{"compound": "monoclinic BaTiS₃ (barium titanium sulfide)", "space_group": "P2₁/m", "method": "r2SCAN+rVV10", "electrons per atom (filled shells, Ba 5p)": 6.0, "band centre from the valence band top (filled shells, Ba 5p) [eV]": -12.54, "electrons per atom (filled shells, Ti 3d)": 2.7, "electrons per atom (filled shells, S 3p)": 4.9, "band centre from the valence band top (filled shells, S 3p) [eV]": -2.24}
{"compound": "monoclinic HfS₃ (hafnium sulfide)", "space_group": "P2₁/m", "system": "phosphorus dopant on a sulfur site, site 2e at 0.03 0.25 0.83", "method": "r2SCAN+rVV10 with HSE06 band edges", "transition level above valence band (0/-1) [eV]": 1.25, "transition level below conduction band (0/-1) [eV]": 0.72}
{"compound": "tetragonal Sr₂NiH₅ (strontium nickel hydride)", "space_group": "I4mm", "method": "HSE06", "calculated least direct gap [eV]": 0.94}
{"compound": "hexagonal intermetallic Ti₃Co₂In₃", "space_group": "P6̄2m", "method": "r2SCAN", "density [g/cm³]": 7.55, "energy above competing phases [meV/atom]": 44, "cohesive energy [eV/atom]": 4.12, "states at Fermi level [per eV per atom]": 0.50}
{"compound": "monoclinic Ag₂BaF₈Si", "space_group": "P2/m", "method": "r2SCAN shifted to the HSE06 gap", "refractive index at long wavelengths": 1.53, "electronic permittivity": 2.34, "refractive index at 589 nm": 1.54, "birefringence at long wavelengths": 0.023, "birefringence at 589 nm": 0.024, "Abbe number": 72}
{"compound": "orthorhombic BrClCr₂Se₂", "space_group": "Pmm2", "method": "r2SCAN+rVV10", "energy above hull [meV/atom]": 17, "cohesive energy [eV/atom]": 3.67, "density [g/cm³]": 4.64}
{"compound": "cubic intermetallic TiFeCuAl", "space_group": "F4̄3m", "method": "r2SCAN", "formation energy [eV/atom]": -0.29}
{"compound": "tetragonal AgBiMo₂O₈ (silver bismuth molybdenum oxide)", "space_group": "I4̄", "method": "r2SCAN", "electron mass (in the ab plane) [m_e]": 1.2, "electron mass (along c) [m_e]": 48}